Computed values

We ran r2SCAN meta-GGA on Hf₂FeRh (P4/mmm, tetragonal) and found that its convex hull distance ΔE_hull is 40 meV per atom, its cohesive energy is 6.24 eV/atom, its total density of states (TDOS) at E_F is 0.52 per eV per atom, its unrenormalised electronic heat capacity coefficient is 4.84 mJ/(mol K²), its mass density is 12.94 g cm⁻³ and its DFT+SOC formation energy is -0.542 eV/atom.

When Th₄Pd₁₀In₂₁ (C2/m, monoclinic) is calculated with r2SCAN meta-GGA, the convex hull distance ΔE_hull is 3 meV per atom, the cohesive energy is 3.86 eV/atom, the total density of states (TDOS) at E_F is 0.29 per eV per atom, the unrenormalised electronic heat capacity coefficient is 24.1 mJ/(mol K²), the mass density is 9.72 g cm⁻³ and the DFT+SOC formation energy is -0.568 eV/atom.

We ran r2SCAN meta-GGA on Hf₃ZnAl₃ (C2/m, monoclinic) and found that its convex hull distance ΔE_hull is 73 meV per atom, its cohesive energy is 4.87 eV/atom, its total density of states (TDOS) at E_F is 0.46 per eV per atom, its unrenormalised electronic heat capacity coefficient is 7.56 mJ/(mol K²), its mass density is 8.95 g cm⁻³ and its DFT+SOC formation energy is -0.391 eV/atom.

We ran r2SCAN+rVV10 on non-crystalline hafnium yttrium oxynitride (Y/(Hf+Y) = 0.38, N/(N+O) = 0.41) (remark: a learned potential made the glass) and found that its vibrational entropy at 300 K is 2.60 k_B per atom and its ZPE is 63.9 meV per atom.